Computed values

Formula	Space group	Functional	Remark	Alloy formation energy referenced to the Im-3m phases of vanadium and niobium [meV per atom]
Nb3V	Fm-3m	DFT (PBE)	doubtful: it includes the strain energy of another functional's geometry	51.26